Computed values

B₂C₂Mo₃Ta [Amm2, No. 38] / r2SCAN / E above hull: 34 meV/atom / E_coh: 7.02 eV per atom / D(E_F): 0.25 per eV per atom / band value of the electronic specific heat coefficient: 4.72 mJ/(mol K²) / ρ: 10.15 g/cm³ / formation energy with SOC: -0.462 eV per atom
BaGa₃Ir [Pm3̄m, No. 221] / r2SCAN / E above hull: 60 meV/atom / E_coh: 4.07 eV per atom / D(E_F): 0.27 per eV per atom / band value of the electronic specific heat coefficient: 3.15 mJ/(mol K²) / ρ: 7.85 g/cm³ / formation energy with SOC: -0.528 eV per atom
AuNaSnTe₂ [P2/c, No. 13] / r2SCAN+rVV10 / E above hull: 49 meV/atom / E_coh: 3.11 eV per atom / D(E_F): 0.09 per eV per atom / band value of the electronic specific heat coefficient: 1.05 mJ/(mol K²) / ρ: 6.54 g/cm³ / formation energy with SOC: -0.419 eV per atom
ScMoAl2 [Immm] / r2SCAN / E above hull: 94 meV/atom / E_coh: 4.55 eV per atom / D(E_F): 0.30 per eV per atom / band value of the electronic specific heat coefficient: 2.80 mJ/(mol K²) / ρ: 4.86 g/cm³
Ca₅La [P6̄m2, No. 187] / r2SCAN / E above hull: 5 meV/atom / E_coh: 2.39 eV per atom / D(E_F): 0.46 per eV per atom / band value of the electronic specific heat coefficient: 6.54 mJ/(mol K²) / ρ: 2.21 g/cm³
AuGe₃Te₄Y₈ [R3̄m, No. 166] / r2SCAN+rVV10 / E above hull: 51 meV/atom / E_coh: 5.15 eV per atom / D(E_F): 0.46 per eV per atom / band value of the electronic specific heat coefficient: 17.4 mJ/(mol K²) / ρ: 6.21 g/cm³ / formation energy with SOC: -1.358 eV per atom
La2ScRh4Ge3 [P-4m2] / r2SCAN / E above hull: 15 meV/atom / E_coh: 5.52 eV per atom / D(E_F): 0.53 per eV per atom / band value of the electronic specific heat coefficient: 12.5 mJ/(mol K²) / ρ: 8.28 g/cm³
Ca2C [P4/mmm] / r2SCAN / E above hull: 87 meV/atom / E_coh: 4.00 eV per atom / D(E_F): 0.85 per eV per atom / band value of the electronic specific heat coefficient: 6.00 mJ/(mol K²) / ρ: 1.80 g/cm³